Task: estimate the DFT (PBEsol) result for NiCu$_8$In$_5$ intermetallic in Amm2.
Answer: volume of the conventional unit cell (Z = 2) 411.3 Å³

Q: What does DFT (PBEsol) give for YInGaN3 in Imm2?
A: The volume of the conventional unit cell is 146.4 Å³ and the number of formula units Z is 2.

Task: estimate the MACE-MPA-0+D3(BJ) (machine-learned potential) result for C$_2$HgN$_2$S$_2$ in P2$_1$/c.
Answer: volume of the conventional unit cell 270.8 Å³ and number of formula units Z 2

Q: What does PET-OMAD-S (machine-learned potential) give for TiVCN in R3m?
A: The volume of the conventional unit cell (hexagonal axes) is 108.8 Å³, the number of formula units Z is 3 and the volume per atom is 9.064 Å³.